DFT results

rhombohedral Mg3Ga2S6 (space group No. 146) by r2SCAN meta-GGA (remark: signs depend on the cell's orientation) → piezoelectric modulus d11 -2.1 pC/N, piezoelectric modulus d14 1.2 pC/N, piezoelectric modulus d15 -9.3 pC/N, piezoelectric modulus d22 0.1 pC/N, piezoelectric modulus d31 -3.0 pC/N, piezoelectric modulus d33 4.6 pC/N
monoclinic Bi7O5F11 (space group No. 5) by r2SCAN meta-GGA (remark: signs depend on the cell's orientation) → piezoelectric modulus d34 9.6 pC/N, piezoelectric modulus d36 12.6 pC/N
hexagonal NaBaBi (space group No. 189) by r2SCAN+rVV10 and r2SCAN (remark: signs depend on the cell's orientation) → piezoelectric modulus d11 3.4 pC/N
tetragonal Rb4CdV5O15Cl (space group No. 75) by r2SCAN meta-GGA (remark: signs depend on the cell's orientation) → piezoelectric modulus d14 -5.6 pC/N, piezoelectric modulus d15 -2.9 pC/N, piezoelectric modulus d31 4.5 pC/N, piezoelectric modulus d33 -26.1 pC/N
rhombohedral KNiP3O9 (space group No. 146) by r2SCAN+U and HSE06 (remark: signs depend on the cell's orientation) → piezoelectric modulus d11 0.9 pC/N, piezoelectric modulus d14 0.0 pC/N, piezoelectric modulus d15 -1.3 pC/N, piezoelectric modulus d22 -1.2 pC/N, piezoelectric modulus d31 -0.4 pC/N, piezoelectric modulus d33 -0.7 pC/N
cubic BaSrAuBi (space group No. 216) by r2SCAN+rVV10 and r2SCAN (remark: signs depend on the cell's orientation) → piezoelectric modulus d14 10.9 pC/N
Zn(IO3)2 (space group P21) by r2SCAN meta-GGA (remark: signs depend on the cell's orientation) → piezoelectric modulus d14 -2.1 pC/N, piezoelectric modulus d16 -40.7 pC/N, piezoelectric modulus d21 1.6 pC/N, piezoelectric modulus d22 -43.7 pC/N, piezoelectric modulus d23 4.7 pC/N, piezoelectric modulus d25 -3.9 pC/N
GaAlSeS (space group P3m1) by r2SCAN+rVV10 and r2SCAN (remark: signs depend on the cell's orientation) → piezoelectric modulus d15 -1.3 pC/N, piezoelectric modulus d22 0.4 pC/N, piezoelectric modulus d31 0.7 pC/N, piezoelectric modulus d33 -4.7 pC/N
Mg3Fe2O7 (space group Cmc21) by r2SCAN+U and HSE06 (remark: signs depend on the cell's orientation) → piezoelectric modulus d15 7.9 pC/N, piezoelectric modulus d24 14.8 pC/N, piezoelectric modulus d31 -4.2 pC/N, piezoelectric modulus d32 -0.1 pC/N, piezoelectric modulus d33 6.8 pC/N
tetragonal Ti3Ni4Sb4 (space group No. 121) by r2SCAN meta-GGA (remark: signs depend on the cell's orientation) → piezoelectric modulus d14 -5.6 pC/N, piezoelectric modulus d36 -5.4 pC/N
tetragonal CoMnS2 (space group No. 115) by r2SCAN+U+rVV10 and HSE06 (remark: signs depend on the cell's orientation) → piezoelectric modulus d15 10.4 pC/N, piezoelectric modulus d31 31.0 pC/N
CaCl2·6H2O (space group P321) by r2SCAN+rVV10 and r2SCAN (remark: signs depend on the cell's orientation) → piezoelectric modulus d11 -1.2 pC/N, piezoelectric modulus d14 -2.4 pC/N
monoclinic Cd2OS (space group No. 8) by r2SCAN meta-GGA (remark: signs depend on the cell's orientation) → piezoelectric modulus d31 8.0 pC/N, piezoelectric modulus d32 -7.1 pC/N, piezoelectric modulus d33 -3.9 pC/N, piezoelectric modulus d35 -23.0 pC/N
Cd3Te2S (space group P3m1) by r2SCAN+rVV10 and r2SCAN (remark: signs depend on the cell's orientation) → piezoelectric modulus d15 4.5 pC/N, piezoelectric modulus d22 1.9 pC/N, piezoelectric modulus d31 1.6 pC/N, piezoelectric modulus d33 -4.6 pC/N
Zn3GaRhO6 (space group R3m) by r2SCAN meta-GGA (remark: signs depend on the cell's orientation) → piezoelectric modulus d15 -2.8 pC/N, piezoelectric modulus d22 0.7 pC/N, piezoelectric modulus d31 -0.7 pC/N, piezoelectric modulus d33 1.7 pC/N
monoclinic V5O12 (space group No. 5) by r2SCAN+U and HSE06 (remark: signs depend on the cell's orientation) → piezoelectric modulus d14 7.5 pC/N, piezoelectric modulus d16 -3.0 pC/N, piezoelectric modulus d21 11.1 pC/N, piezoelectric modulus d22 -16.8 pC/N, piezoelectric modulus d23 -2.5 pC/N, piezoelectric modulus d25 5.6 pC/N